Simulation summary

Zn5AuCu2 intermetallic [I4/mmm] / DFT-PBEsol (remark: doubtful) / phonon-induced electrical resistivity parallel to the basal plane at room temperature: 5.320 μΩ-cm / electron-phonon interaction constant lambda: 0.335 / mean free path l_e of conduction electrons at room temperature: 17.02 nm
Zr3Cu4Si2 (zirconium copper silicide) [P-62m] / DFT-PBEsol (remark: doubtful) / phonon-induced electrical resistivity parallel to the basal plane at room temperature: 84.68 μΩ-cm / e-ph resistivity at room temperature (I ∥ c): 72.70 μΩ-cm / electron-phonon interaction constant lambda: 0.309 / mean free path l_e of conduction electrons at room temperature: 4.873 nm
La2AgAl7 intermetallic [P-4m2] / DFT (r2SCAN) / phonon-induced electrical resistivity parallel to the basal plane at room temperature: 46.56 μΩ-cm / e-ph resistivity at room temperature (I ∥ c): 62.54 μΩ-cm / electron-phonon interaction constant lambda: 0.234 / mean free path l_e of conduction electrons at room temperature: 8.647 nm
TiTaInC (titanium tantalum indium carbide) [P6_3mc], at the lattice parameters of TiVInC / DFT (r2SCAN) / phonon-induced electrical resistivity parallel to the basal plane at room temperature: 18.48 μΩ-cm / e-ph resistivity at room temperature (I ∥ c): 18.38 μΩ-cm / electron-phonon interaction constant lambda: 0.259 / mean free path l_e of conduction electrons at room temperature: 14.01 nm